Computed values

Ba3Cu (P4/mmm)
functional: r²SCAN
bulk resistivity times mean free path along the axis where the product is largest: 44.6 ×10⁻¹⁶ Ω m²
spin polarization P of the electric current: 15 %

Sr4RhNbO8 (Cmmm), holes
functional: r2SCAN + spin-orbit coupling
thermoelectric power at 300 K and a carrier density of 1e+18 cm⁻³: 650 μV K⁻¹
thermoelectric power at 300 K and a carrier density of 1e+19 cm⁻³: 452 μV K⁻¹
thermoelectric power at 300 K and a carrier density of 1e+20 cm⁻³: 255 μV K⁻¹
thermoelectric power at 300 K and a carrier density of 1e+21 cm⁻³: 84 μV K⁻¹

K6OPo2 (P-3m1)
functional: PET-MAD-S 1.6 (machine-learned potential)
elastic stiffness c44: 8.89 GPa
νH: 0.234
longitudinal wave velocity of the polycrystalline aggregate: 2.943 km/s
shear sound speed (polycrystalline): 1.734 km/s
Debye temperature from elastic constants: 176.7 K

BaLaPd4Si4 (P4/mmm)
functional: r²SCAN
bulk modulus: 72 GPa

Ca3Zn2Sn (Cmmm), 119Sn Mössbauer resonance
functional: r²SCAN
isomeric shift of Sn referred to CaSnO3 or SnO2: 2.13 mm/s
quadrupole splitting (QS) at the Sn site: -0.65 mm/s
principal component of the electric field gradient at the tin site: 7.53 ×10²¹ V/m²
quadrupole asymmetry parameter for tin: 0.48

AsSe (arsenic monoselenide) (P212121)
functional: r2SCAN+rVV10
electron band mass: 0.54 m_e

AlB2-type hafnium diboride
functional: r²SCAN
G (polycrystalline average): 252 GPa
orientation-averaged Young's modulus: 570 GPa
polycrystalline Poisson's ratio ν: 0.131
elastic stiffness c11: 620 GPa
elastic stiffness c12: 64.7 GPa
elastic stiffness c13: 124 GPa
experiment: shear modulus 223 GPa (ceramic), Young's modulus 500 GPa (298 K), Poisson's ratio 0.12 (298 K)

C14H10Cl4FeO2S7 (P-1)
functional: r2SCAN+rVV10
hull distance: 228 meV atom⁻¹
E_coh: 4.60 eV/atom
crystallographic density Dx: 1.97 g cm⁻³

β-trisilicon tetranitride, nearest-neighbor Al_Si–H_i pair
functional: HSE06
Eb (p-type limit, EF = Ev, isolated defects minus complex): 0.34 eV
Eb (EF = Ev + Eg/2, isolated defects minus complex): 0.94 eV
Eb (n-type limit, EF = Ec, isolated defects minus complex): -0.44 eV
Eb (neutral pair from neutral constituents, isolated defects minus complex): 4.30 eV

4H-carborundum (P63mc), nearest-neighbor C_Si–N_i pair
functional: HSE06
remark: C_Si–N_i(-1) can rearrange into a lower defect; C_Si–N_i can rearrange into a lower defect; N_i can rearrange into a lower defect
Eb ((C_Si–N_i)^{1-} formed from C_Si^{0} + N_i^{1-}, isolated defects minus complex): 1.80 eV

Sr2CuO2Cl2 (SCOC) (I4/mmm)
functional: r²SCAN
pressure derivative of the band gap: 3.8 meV/GPa
computed slope of Eg versus the natural logarithm of volume: -0.20 eV
computed rate of change of the minimum vertical gap with the natural logarithm of volume: -0.08 eV
volume scaling exponent of the magnetic moment: 0.08
bulk modulus (K): 52.4 GPa

CaMg3SiN4 (I41/a)
functional: r²SCAN
B/G ratio: 1.69
longitudinal acoustic velocity: 8.76 km/s
shear sound velocity: 5.04 km/s
average sound speed v_avg: 5.59 km/s
θ_Debye: 726 K
κL,min: 2.0 W/(m·K)

Mg2ZnTe3 (Cc), Li on Zn's site
functional: r2SCAN+rVV10 with HSE06 band edges
remark: further charges may be stable
zero-phonon transition energy for electron capture by the q = 0 defect: 2.47 eV

LuCo2Zn4 (I4/mmm), double counting: fixed, bands: r2scan, kelvin: 600
functional: r2SCAN+DMFT at 600 K with a fixed double counting
magnetic-ion PDOS normalized to the total DOS at the poorer DMFT gap edge (0 when the gap is absent or determined by a wide band): 0.00 %

SrBi6O4(PO4)4 (P-1)
functional: r²SCAN
remark: without LO-TO splitting
highest Γ-point phonon frequency: 1058 cm^-1

BaMg6Ag4 (P-6m2)
functional: r²SCAN
unscreened plasma frequency: 4.6 eV
root-mean-square Fermi velocity: 0.54 ×10⁶ m/s
density of states at the Fermi level for both spins: 0.64 per eV per atom
dimensionless electron–phonon coupling (EPC) strength λ: 0.47
transport e-ph coupling strength (λtr): 0.45
λtr-weighted median phonon energy: 9.7 meV

Ba2CrVSO5 (I4mm)
functional: WC
remark: not the ground state; doubtful: it includes the strain energy of another functional's geometry
formation enthalpy: -2.4 eV/atom

WMo4 (C2/m)
functional: r²SCAN
bulk modulus: 282 GPa

RaB2H6 (R3m)
functional: HSE06
computed bandgap in the monolayer limit: 5.46 eV

HfZrRh6 (P4/mmm)
functional: r²SCAN
partial DOS of Hf 5d states at EF per eV and Hf atom: 0.52
partial DOS of Zr 4d states at EF per eV and Zr atom: 0.58
partial DOS of Rh 4d states at EF per eV and Rh atom: 0.64

VS (vanadium(II) sulfide) (P63/mmc)
functional: r²SCAN
net spin moment: 0.0 Bohr magnetons per atom

Hg2SSe (I-42d)
functional: LDA
remark: doubtful: it includes the strain energy of another functional's geometry
formation enthalpy: -0.2 eV/atom

Cs2ThCl4F2 (C2/m)
functional: r2SCAN+rVV10 shifted to the HSE06 gap
static index of refraction (electronic only): 1.66
high-frequency relative permittivity: 2.75
n(589 nm): 1.68
Δn(λ → ∞): 0.065
birefringence at 589 nm: 0.072
νd: 48

Au6InGe (I4/mmm)
functional: WC
remark: doubtful: it includes the strain energy of another functional's geometry
formation enthalpy: 0.0 eV/atom